DFT results

Task: estimate the HSEsol result for Ba3Sr3Ir3Al2Ga [Cm].
Answer: volume of the unit cell (Z = 2) 817.7 Å³

Task: estimate the r2SCAN meta-GGA result for Ti4PdAg [Cmmm].
Answer: volume of the conventional unit cell (Z = 2) 198.3 Å³

Q: What does r2SCAN meta-GGA give for MgPtH6 [R-3]?
A: The cell volume (hexagonal axes, 24 atoms) is 207.4 Å³.

Task: estimate the DFT (PBEsol) result for RuFeP2 [P21/m].
Answer: unit cell volume (8 atoms) 96.44 Å³

Task: estimate the DFT-LDA result for In2AlGaSb4 [Pm].
Answer: volume of the conventional unit cell (8 atoms) 246.3 Å³

Q: What does HSEsol give for Bi3GeS6 [R-3]?
A: The cell volume (hexagonal axes) is 1512 Å³ and the number of atoms in the cell is 60.

Task: estimate the r2SCAN+rVV10 result for Sc6Al2CN [Fm-3m].
Answer: conventional cell volume (Z = 4) 705.3 Å³

Q: What does PET-OMAD-S (machine-learned potential) give for MgGa2SiAs4 [Aem2]?
A: The volume of the unit cell (32 atoms) is 739.8 Å³ and the volume per atom is 23.12 Å³.

Q: What does r2SCAN meta-GGA give for Na2PdO2 [Immm]?
A: The cell volume V is 134.5 Å³ and the number of atoms in the cell is 10.

Task: estimate the r2SCAN meta-GGA result for Sc5AgSeS7 [R3m].
Answer: conventional cell volume (hexagonal axes) 945.0 Å³ and number of formula units Z 3

Task: estimate the HSE06 hybrid DFT result for CaSc2Te4 [I422].
Answer: cell volume 481.5 Å³ and number of formula units Z 2

Task: estimate the r2SCAN+rVV10 result for KAgScBr6 [C2].
Answer: conventional cell volume (18 atoms) 579.4 Å³

Q: What does DFT-LDA give for B2 TiRu [Pm-3m]?
A: The unit cell volume (Z = 1) is 27.61 Å³ and the volume per atom is 13.81 Å³.

Task: estimate the r2SCAN meta-GGA result for Sr2Ca2Ni13 [R-3m].
Answer: conventional cell volume (hexagonal axes) 809.9 Å³ and number of atoms in the cell 51

Task: estimate the WC result for zinc blende InBi.
Answer: volume of the unit cell 308.0 Å³ and number of formula units Z 4

Task: estimate the r2SCAN meta-GGA result for CsCuHfTe3 [Cmcm].
Answer: cell volume V 781.4 Å³ and number of atoms in the cell 24